We ran r2SCAN on Ti4Ru7As6 (Im-3m) and found that its density is 8.86 g/cm³, its energy above competing phases is 89 meV/atom, its cohesive energy is 5.29 eV/atom and its states at Fermi level is 0.63 per eV per atom.

We ran PBEsol on Ti5Al3C (P63/mcm) and found that its density is 4.12 g/cm³, its energy above competing phases is 80 meV/atom and its states at Fermi level is 0.81 per eV per atom.

We ran r2SCAN+rVV10 on melt-quenched amorphous In0.83W0.17O1.75 (remark: a learned potential made the glass) and found that its density is 7.02 g/cm³.

We ran r2SCAN on Rh2ZnB2 (I4/mmm) and found that its density is 8.954 g/cm³, its mean distance to the nearest neighbour is 2.208 Å, its lattice constant a is 2.932 Å, its lattice constant c is 12.63 Å and its mean distance from the Zn site to its 8 nearest neighbours is 2.623 Å.

When Mo2FeB2 (molybdenum iron boride) (P4/mbm) is calculated with r2SCAN, the density is 8.50 g/cm³, the energy above competing phases is -32 meV/atom, the cohesive energy is 6.11 eV/atom and the states at Fermi level is 0.38 per eV per atom. As measured, it has a density of 8.441 g/cm³.

We ran a learned potential on melt-quenched amorphous SiMgLaOxNy (Si:Mg:La = 63:24:13, O:N = 62:38) and found that its density is 3.405 g/cm³, its number density is 78.586 atoms/nm³ and its mean coordination of the cations is 4.611.

We ran r2SCAN on PdSnGe (P21/m) and found that its density is 8.03 g/cm³, its energy above competing phases is 98 meV/atom, its cohesive energy is 3.98 eV/atom and its states at Fermi level is 0.37 per eV per atom.

We ran r2SCAN on Ca2TaSbO7 (P-4m2) and found that its density is 5.86 g/cm³, its energy above competing phases is 19 meV/atom and its cohesive energy is 5.97 eV/atom.